DFT results

compound; symmetry; functional; remark; total spin moment per formula unit [μB]
La₂Mn₃O₁₄Sb₃; C2/m, no. 12; r2SCAN+U; -; 4.00
Co₃Ni₃RuTi; Amm2, no. 38; DFT-PBEsol; another spin order may be lower; 5.71
Mo₃S₂Se₄Te₂Ti; P3m1, no. 156; r2SCAN+D3(BJ); another spin order may be lower; 1.21
AlBH₆; Pban, no. 50; r2SCAN+D4; -; 0.00
cesium silver bismuth bromide double perovskite; -; r2SCAN+rVV10; -; 0.00
AlCo₃Hf₃In₂Ir₃; Imm2, no. 44; r2SCAN+rVV10; another spin order may be lower; 3.04
dicobalt germanide; Pnma, no. 62; DFT-r2SCAN; -; 1.70
roquesite (copper indium sulfide); -; DFT-HSE06; -; 0.00
triuranium silicide; I4/mcm, no. 140; optB86b-vdW; -; 0.00
Zn2V4O9; P-1; r2SCAN+U; -; 6.0
AlPb₂Ti₅; I4/mcm, no. 140; DFT-r2SCAN; the magnetic order is undecided; 0.00
Na3VOS3; Cmc21; DFT-r2SCAN; -; 0.00
MgHgTe2; I-42d; r2SCAN+rVV10; -; 0.00
As₂ScTi₂Zr; I4mm, no. 107; DFT-r2SCAN; -; 0.00
O₆TiV₃; R3, no. 146; DFT (LDA); other calculations of this phase find no net moment; 3.57
Cu₂SiSr; P6₃/mmc, no. 194; DFT-r2SCAN; -; 0.00